Computed values

Q: What does MACE-MPA-0 (machine-learned potential) give for cubic MgIn3O in Pm-3m (lattice fixed to that of MgY3O)?
A: The lowest optical phonon at the zone centre (negative if imaginary) is -73.68 cm⁻¹.

Q: What does PBEsol give for monoclinic Sr2AuIn3 in Cm?
A: The lowest optical phonon at the zone centre (negative if imaginary) is 57.17 cm⁻¹, the electron-phonon coupling constant λ is 0.366 and the electrons' mean free path at 300 K is 6.370 nm.

Q: What does PET-OMat-S (machine-learned potential) give for orthorhombic CaSnSSe in Pmm2?
A: The lowest optical phonon at the zone centre (negative if imaginary) is 51.11 cm⁻¹.

Task: estimate the PBEsol result for rhombohedral MgCdSTe in R3m.
Answer: lowest optical phonon at the zone centre (negative if imaginary) 49.31 cm⁻¹, mean lattice thermal conductivity at 300 K 6.298 W/(m K), lattice thermal conductivity across the c axis at 300 K 7.298 W/(m K) and mean lattice thermal conductivity at 300 K with a single isotope of each element 6.456 W/(m K)

Task: estimate the HSE06+D3 result for HfMo2O8 in P-3m1 (-3.6% biaxial strain in the (0001) plane, other dimensions held).
Answer: lowest optical phonon at the zone centre (negative if imaginary) -59.97 cm⁻¹

Q: What does PET-OMat-S (machine-learned potential) give for tetragonal TaCo2Ni in P4/mmm (lattice fixed to that of TaRh2Ni)?
A: The lowest optical phonon at the zone centre (negative if imaginary) is 101.5 cm⁻¹.

Q: What does r2SCAN give for orthorhombic Zn5SeTe4 in Imm2?
A: The lowest optical phonon at the zone centre (negative if imaginary) is 44.84 cm⁻¹.

Q: What does SevenNet-0 (machine-learned potential) give for trigonal In3Al2GaSb6 in P31m?
A: The lowest optical phonon at the zone centre (negative if imaginary) is 43.49 cm⁻¹.